- hexagonal PbPd2Sb (space group P-6m2, No. 187): r2SCAN cell volume per atom 21.2 Å3/atom
- monoclinic AsCaClO2 (space group P2_1/m, No. 11): r2SCAN cell volume per atom 17.9 Å3/atom
- rhombohedral Al13Ce3Ge6Ni7 (space group R3m, No. 160): r2SCAN cell volume per atom 16.9 Å3/atom
- MgAg5 (space group P-3m1): PBE cell volume per atom 18.2 Å3/atom